formula  symmetry  theory  remark  result
Tc2ZnSi3  P4mm  r²SCAN  -  net magnetic moment per f.u. 0.00 Bohr magnetons
Nb2VGa  P42/mmc  r²SCAN  -  magnetic moment 0.00 μB/formula unit
TiAl5  P4/nmm  r²SCAN  -  total magnetic moment 0.00 μB/formula unit
Sr2YNbO6  P21/c  r²SCAN  -  total magnetic moment 0.00 μB per formula unit
CoZnO2  Cm  BLYP  another spin order may be lower  magnetic moment 3.01 μB/formula unit
LaCdAsO  P4/nmm  r²SCAN  -  magnetic moment 0.00 μB/formula unit
ZrTi5C6  C2/m  r²SCAN  -  magnetic moment 0.00 μB per formula unit
Fe2Au6Cu  C2/m  r2SCAN+SOC  another spin order may be lower  total magnetic moment per formula unit 6.76 μB
Pt2Al3  P-3m1  r²SCAN  -  total spin moment per formula unit 0.00 μB
La6Ni3Zn  P21/m  r²SCAN  -  total magnetic moment per formula unit 0.6 μB
Li5AsSe  R3m  r2SCAN+rVV10  -  net magnetic moment 0.00 μB/formula unit
KIn2Sb2  C2/m  r2SCAN+rVV10  -  total magnetic moment per formula unit 0.00 μB